First-principles data

tetragonal Al2Cu4MnZn [P4/mmm, tetragonal] by DFT-PBEsol -> near-Fermi-level density of states (DOS, window half-width ≈ 0.4 eV) 0.382 states/eV per atom, near-E_F spin polarization -19.43 %, highest spin magnetic moment among all atomic sites 3.122 μ_B
orthorhombic GaLa2Sb [Cmcm, orthorhombic] by r2SCAN+rVV10 -> ⟨V_Bader⟩(La) 25.8 Å3, ⟨V_Bader⟩(Ga) 32.6 Å3, ⟨V_Bader⟩(Sb) 44.3 Å3
SrRh2Zn [R-3m] by optPBE-vdW -> E_form -0.33 eV per atom
Sr3Al3TaSi2O14 [P321], holes by HSE06 + SOC -> maximum PF/τ at 300 K 16 ×10¹⁰ W/(m K² s), maximum PF/τ at 600 K 14 ×10¹⁰ W/(m K² s), maximum PF/τ at 900 K 15 ×10¹⁰ W/(m K² s)
cubic HfOZr3 [Pm-3m, cubic] by G₀W₀@r2SCAN -> hot-electron lifetime at 2 eV (G0W0) 4.1 fs, G0W0 electron inelastic mean free path at 2 eV 2.0 nm, G0W0 electron inelastic mean free path at 5 eV 0.5 nm, G0W0 hole lifetime at 2 eV 3.1 fs, inelastic mean free path (IMFP) of 2 eV holes from G₀W₀ 1.1 nm
orthorhombic Ba3MgSi2 [Ibam, orthorhombic], at T = 600 K by DFT (r2SCAN) -> 50% quantile of the κ_L-weighted phonon frequency distribution for a 100 nm grain size 37 1/cm, 90% quantile of the κ_L-weighted phonon frequency distribution for a 100 nm grain size 84 1/cm
tetragonal As3LaPd4 [P4/mmm, tetragonal] by DFT (r2SCAN) -> colour parameter L* 73, redness (a*) 6, CIELAB b* (+ yellow, − blue) 4, C* (CIELAB color) 7
tetragonal HfPd5Zn [P4/mmm, tetragonal], neutral missing Pd atom (12-fold site), supercell of 28 atoms by DFT (r2SCAN) -> average outward breathing displacement of the defect's nearest neighbours -0.035 Å, largest displacement of a host atom 0.056 Å
tetragonal B2Rh5ZnZr2 [P4/mbm, tetragonal] by DFT (r2SCAN) -> V_zz at the Zr nucleus -4.20 ×10²¹ V/m², asymmetry parameter of the electric field gradient at Zr 0.01, modulus of the zirconium nuclear quadrupole coupling e²Qq/h 17.9 MHz, highest Zr NQR frequency 5.36 MHz, V_zz at the Zn nucleus 1.68 ×10²¹ V/m², asymmetry parameter of the electric field gradient at Zn 0.00
tetragonal ordered CdTe0.5Se0.5 [P-4m2, tetragonal], self-localized electron by r2SCAN+rVV10 (remark: no self-trapped carrier was found) -> trapping energy 0.00 eV
SrCa3U2N6 [C2/m] by DFT (r2SCAN) -> E above hull 64 meV per atom, cohesion energy 5.45 eV per atom, D_calc 6.80 g cm⁻³, energy of formation including the spin-orbit interaction -1.494 eV per atom
(110) orthorhombic Cd2MgS3 surface [Cmc21, orthorhombic], terminated by MgCdS2 over Cd2S2, from the bulk band edges by hybrid DFT (HSE06) -> CBM depth below vacuum 3.93 eV